Compound & Space group & Theory & Remark & Result \\
\hline
C2CaMnO6 & R-3, no. 148 & LDA+U & - & unit-cell volume (hexagonal axes, 30 atoms) 318.7 Å³ \\
SrCaO2 & P-3m1 & PBEsol & - & unit cell volume (8 atoms) 119.9 Å³ \\
BaSrSn2Se4 (barium strontium tin selenide) & P2/m, no. 10 & WC & - & volume of the conventional unit cell 241.3 Å³; number of formula units Z 1; volume per atom 30.16 Å³ \\
ZnMn3O7 & R-3 & PBE+U & - & volume of the conventional unit cell (hexagonal axes, Z = 6) 745.1 Å³ \\
AgFeF5 (silver iron fluoride) & C2/c, no. 15 & r²SCANh & - & unit cell volume 396.8 Å³; number of atoms in the cell 28 \\
W2Be3Si (tungsten beryllium silicide) & Cmcm, no. 63 & r²SCAN & - & volume of the unit cell (24 atoms) 262.1 Å³; volume per atom 10.92 Å³ \\
FeCo4Al5 & P4/mmm & r²SCAN & - & cell volume V 116.1 Å³; number of formula units Z 1 \\
ClGaHgS2 & I-42d, no. 122 & r²SCAN+rVV10 & - & cell volume 951.6 Å³; number of atoms in the cell 40 \\
Cr-Be compound Cr6Be7 & R-3m, no. 166 & PBE & - & cell volume V (hexagonal axes, 39 atoms) 367.4 Å³; volume per atom 9.420 Å³ \\
B2Cu2S3 & P31m, no. 157 & PBE & - & unit-cell volume 211.4 Å³; number of formula units Z 2; volume per atom 15.10 Å³ \\
RbFe2F7 (rubidium iron fluoride) & Cm, no. 8 & r²SCAN+U & - & volume of the conventional unit cell 504.8 Å³; number of formula units Z 4 \\
alpha-Dy2O7Si2 & - & r²SCAN & - & cell volume V (44 atoms) 523.2 Å³ \\
Li3Ni2NbO6 (lithium nickel niobium oxide) & C2/m, no. 12 & PBE+U & - & conventional cell volume 224.4 Å³; number of atoms in the cell 24; volume per atom 9.350 Å³ \\
Mg5S4Se & R3m, no. 160 & PET-MAD-S 1.6 (machine-learned potential) & - & unit-cell volume (hexagonal axes) 702.4 Å³; number of formula units Z 3 \\
Pb2ZrSnO6 (lead zirconium tin oxide) & I4mm, no. 107 & SevenNet-l3i5 (machine-learned potential) & - & volume of the unit cell (Z = 2) 293.8 Å³ \\
V-Pd-Cu compound V2PdCu & P4/mmm, no. 123 & HSE06 & - & volume of the unit cell (Z = 1) 52.22 Å³ \\
Fe-Co-Pd compound FeCoPd2 & Cmmm, no. 65 & PBE & - & conventional cell volume 108.8 Å³; number of atoms in the cell 8 \\
Pb2V3O8 & C2/m & PBEsol & - & volume of the conventional unit cell 336.6 Å³; number of atoms in the cell 26 \\
O5Pt2Se & Cmc21, no. 36 & r²SCAN+rVV10 & - & unit cell volume 941.4 Å³; number of formula units Z 8 \\
As2Ca4Se & I-42d, no. 122 & HSE06 & - & unit cell volume (Z = 4) 713.7 Å³; volume per atom 25.49 Å³ \\
BF4Na & Pmn21, no. 31 & r²SCAN & - & unit cell volume (Z = 2) 141.8 Å³ \\
Mg-Nb-Ti compound Mg2Nb2Ti & I4/mmm, no. 139 & WC & - & unit cell volume 185.9 Å³; number of formula units Z 2; volume per atom 18.59 Å³ \\
CdHgMg2S2Se2 & Pmm2, no. 25 & r²SCAN+D3(BJ) & - & volume of the conventional unit cell 203.4 Å³; number of formula units Z 1; volume per atom 25.43 Å³ \\
rock-salt GaN & Fm-3m & MS2 & - & cell volume V 74.38 Å³; number of formula units Z 4 \\
Ca2RuSi2 (calcium ruthenium silicide) & C2/m, no. 12 & r²SCAN & - & cell volume 415.3 Å³; number of formula units Z 4 \\
CdMnTe2 (cadmium manganese telluride) & Pmm2, no. 25 & PBEsol & not the ground state & unit cell volume (Z = 3) 386.6 Å³ \\
Pb3Sn2HgTe6 (lead tin mercury telluride) & C2/m, no. 12 & r²SCAN & - & unit cell volume (24 atoms) 788.8 Å³ \\
Hf6N2O & P-31m & HSE06 & - & unit cell volume 138.1 Å³; number of atoms in the cell 9 \\
AlGaNP & Pmc21, no. 26 & PBE & - & volume of the conventional unit cell 123.5 Å³; number of formula units Z 2; volume per atom 15.44 Å³ \\
Co-Ag compound CoAg & P-6m2, no. 187 & PBE & - & unit cell volume 29.20 Å³; number of atoms in the cell 2; volume per atom 14.60 Å³ \\
LaMnGe3 (lanthanum manganese germanide) & P63/mmc, no. 194 & PBE & - & conventional cell volume 193.4 Å³; number of atoms in the cell 10 \\
Al5V5O20·H2O & P1 & r²SCAN & - & conventional cell volume (Z = 1) 614.8 Å³ \\